Crystal	Symmetry	Method	Result
Ti₃Ta₂N₄	No. 5	r²SCAN	cell volume V (108 atoms) 1162 Å³; volume per atom 10.76 Å³
SiO2	I41/amd	revPBE	cell volume V 107.0 Å³; number of atoms in the cell 12
Mo₂BeB	No. 38	r²SCAN	cell volume V (8 atoms) 86.48 Å³
BaCuSb	No. 194	GGA-PBE	cell volume V (Z = 2) 177.5 Å³